When Ba<sub>3</sub>WN<sub>4</sub> (Pnma) is calculated with r2SCAN meta-GGA, the effective mass of holes in the b direction is 2.1 m_0, the c-axis hole mass m<sub>h</sub>,c is 4.1 m_0 and the hole effective mass along the a axis is 6.1 m_0.
We ran HSE06 hybrid DFT on sodium trihydrogen selenite (10-1) (P2<sub>1</sub>/c) (H (out of HO) termination above O, O (out of HO), O, NaHSe<sub>2</sub>, O and HO, from the bulk band edges) and found that its surface ionization potential is 8.04 eV.
When ε-GaSe(0001) on top of orthorhombic CsO(010) is calculated with r2SCAN+rVV10, the interfacial work of separation is 0.29 J/m^2, the shortest interfacial contact distance is 3.11 Å and the interfacial dipole is 1.28 eV.
When GdRh<sub>3</sub>Si<sub>2</sub> (P6/mmm) is calculated with r2SCAN meta-GGA, the DOS(E<sub>F</sub>) is 0.24 per eV per atom.
We ran r2SCAN meta-GGA on YRhIrSi<sub>2</sub> (I-4m2) (remark: metallic, and in good metals electrons carry most of the heat) and found that its Pugh ratio (K/G) is 1.66, its speed of longitudinal sound waves is 5.95 km s⁻¹, its shear wave velocity is 3.44 km s⁻¹, its mean acoustic wave velocity is 3.82 km s⁻¹, its θ<sub>D</sub> is 449 K and its glass limit of κ<sub>lat</sub> is 1.1 W/(m K).
When Sc<sub>5</sub>MgAu<sub>4</sub> (P4/mmm) is calculated with r2SCAN meta-GGA, the bulk modulus K is 88 GPa.
We ran r2SCAN meta-GGA on the neutral H interstitial in Sc<sub>6</sub>InN<sub>7</sub> (R-3) (supercell of 28 atoms) and found that its maximum host-atom displacement is 0.137 Å.
When a substitutional Li impurity at the Mg site in ordered Mg<sub>0.125</sub>Cd<sub>0.875</sub>O (P3m1) (defect formation energy minimized over growth conditions) is calculated with r2SCAN with HSE06 band edges, the formation energy in the +1 charge state with the Fermi level at the valence band maximum is 1.57 eV, the formation energy in the 0 charge state with the Fermi level at the valence band maximum is 1.76 eV and the formation energy in the -1 charge state with the Fermi level at the valence band maximum is 2.14 eV.
When Ca<sub>2</sub>PtIn (P4/mmm) is calculated with r2SCAN meta-GGA, the reflectance dip wavelength is 390 nm and the dip reflectivity R<sub>dip</sub> is 31 %.
When MgIrIn4 (I4/mcm) is calculated with r2SCAN meta-GGA, the elastic modulus c<sub>11</sub> is 118 GPa, the elastic modulus c<sub>12</sub> is 51.5 GPa, the elastic modulus c<sub>13</sub> is 58.1 GPa, the elastic modulus c<sub>33</sub> is 134 GPa, the elastic modulus c<sub>44</sub> is 18.0 GPa and the elastic modulus c<sub>66</sub> is 35.8 GPa.
When a vacant As site in SrZn<sub>2</sub>(AsO<sub>4</sub>)<sub>2</sub> (P2<sub>1</sub>/c) (at (0.45, 0.7, 0.06), Wyckoff 4e, for the growth condition that minimizes the defect's E<sub>f</sub>) is calculated with r2SCAN with HSE06 band edges, the formation energy in the +3 charge state with the Fermi level at the valence band maximum is 2.30 eV, the formation energy in the +2 charge state with the Fermi level at the valence band maximum is 2.36 eV, the formation energy in the +1 charge state with the Fermi level at the valence band maximum is 3.97 eV, the formation energy in the 0 charge state with the Fermi level at the valence band maximum is 6.25 eV, the formation energy in the -1 charge state with the Fermi level at the valence band maximum is 9.08 eV and the formation energy in the -2 charge state with the Fermi level at the valence band maximum is 12.53 eV.
When amorphous silicon-hydrogen (58 at.% Si and 42 at.% H, 1.839 g/cm3) is calculated with r2SCAN+rVV10 (remark: a learned potential made the glass; this method failed its lab check; its conductivities tend to be low), the AF thermal conductivity at 600 K is 0.515 W/(m K).
When Ti<sub>7</sub>Pb<sub>4</sub> (R-3m) is calculated with HSE06 hybrid DFT (remark: doubtful: it includes the strain energy of another functional's geometry), the heat of formation is -0.08 eV atom⁻¹.
We ran r2SCAN meta-GGA on ordered ZrSiSe<sub>0.5</sub>S<sub>0.5</sub> (P4mm) and found that its bare intraband plasma frequency ħω_p is 1.95 eV, its smallest eigenvalue of the unscreened plasma frequency tensor is 0.95 eV, its lowest plasmon energy ħω_pl is 19.48 eV, its total solar absorptance of an opaque surface is 54 %, its visible light transmission (VLT) through a 10 nm film is 31 % and its hyperbolic window width is 0.17 eV.
We ran r2SCAN meta-GGA on BaFeTeO<sub>6</sub> (C2) and found that its volume is 14.9 Å³/atom.
We ran r2SCAN meta-GGA on Ca4Mg3Zn2 (C2/m) and found that its mean net atomic charge of Ca from Bader analysis is 1.20 e, its mean net atomic charge of Mg from Bader analysis is 0.13 e and its mean net atomic charge of Zn from Bader analysis is -2.59 e.
When Ti<sub>3</sub>Ir<sub>2</sub>CoAl<sub>3</sub> (P-62m) is calculated with HISS, the volume is 14.5 Å³/atom.
We ran r2SCAN+rVV10 on C<sub>4</sub>H<sub>12</sub>CuN<sub>2</sub>O<sub>6</sub> (C2/c) and found that its heat of formation is -0.68 eV atom⁻¹.
We ran r2SCAN meta-GGA on HfSnSi4O12 (C2/c) and found that its ρ is 4.31 g cm⁻³, its energy above the convex hull of competing phases is 94 meV per atom and its cohesive energy is 6.34 eV atom⁻¹.
When a Zn-on-Sc antisite defect in ZnSc<sub>2</sub>O<sub>4</sub> spinel is calculated with DD-RSH-CAM (remark: further charges may be stable), the (+/−) CTL above the VBM is 1.33 eV and the (+/−) CTL below the CBM is 5.08 eV.
When La<sub>2</sub>IrPd (Amm2) is calculated with r2SCAN meta-GGA, the volume is 24.6 Å³/atom.
We ran rev-vdW-DF2 on Sn<sub>3</sub>PtS<sub>6</sub>Se<sub>2</sub> (P3m1) and found that its volume is 22.9 Å³/atom.
When MnCuPtAu (Pmmm) (lattice parameters set to MnIrPtAu values) is calculated with PBEsol+DMFT, the long-time d-shell moment in the paramagnet (maximum over sites) is 4.026 μ_B and the maximum instantaneous local moment of a d shell is 4.105 μ_B.
When BaPdP2 (Amm2) is calculated with r2SCAN+rVV10, the resistivity × MFP, worst axis is 57.3 ×10⁻¹⁶ Ω m².